Simulation summary

Crystal & Space group & Method & Remark & Result \\
\hline
Sr-Ag-Al-Ga compound SrAgAl$_3$Ga$_3$ & P4mm, tetragonal & DFT (PBEsol) & - & volume of the conventional unit cell 159.9 Å³; number of atoms in the cell 8 \\
Pt-Co-Ni compound Pt$_{10}$CoNi & P2/m, monoclinic & EAM (force field) & not the ground state & volume of the conventional unit cell 175.9 Å³; number of atoms in the cell 12 \\
Ti-V-Co-Ir compound TiV$_5$Co$_5$Ir & Cm, monoclinic & PET-OMat-S (machine-learned potential) & - & volume of the conventional unit cell (Z = 2) 305.2 Å³ \\
hafnium tin nitride (Hf$_2$Sn$_2$N) & P-3m1, trigonal & r2SCAN meta-GGA & - & volume of the conventional unit cell 101.0 Å³; number of atoms in the cell 5; volume per atom 20.20 Å³ \\
In$_6$S$_7$ (hexaindium heptasulfide) & P2$_1$/m, monoclinic & PET-OMat-S (machine-learned potential) & - & volume of the conventional unit cell (Z = 2) 627.4 Å³ \\
Zr$_2$SeS & Imm2, orthorhombic & DFT (PBEsol) & - & volume of the conventional unit cell 147.1 Å³; number of formula units Z 2 \\
RbAlI$_4$O$_{12}$ & C2, monoclinic & HSE06 hybrid DFT & - & volume of the conventional unit cell (Z = 2) 615.9 Å³ \\
bismuth sulfide (Bi$_3$S$_4$) & R-3m, rhombohedral & r2SCAN+D4 & - & volume of the conventional unit cell (hexagonal axes) 554.0 Å³; number of formula units Z 3 \\